Computed values

r²SCAN+U gives Cr2PaSbO8 [I-4m2] a mean Bader charge (Cr) of 1.99 e, a mean Bader charge (Pa) of 3.04 e, a mean Bader charge (Sb) of 2.18 e and a mean Bader charge (O) of -1.15 e. r²SCAN+rVV10 with HSE06 band edges predicts that the cubic LiF (100)/cubic Ar (100) heterojunction has a valence offset (film less substrate) of 1.52 eV and a conduction offset (film less substrate) of 2.96 eV.